Simulation summary

At the r2SCAN level, the (101) face of tetragonal MnFe8 (I4/mmm) shows a workfunction of 4.08 eV.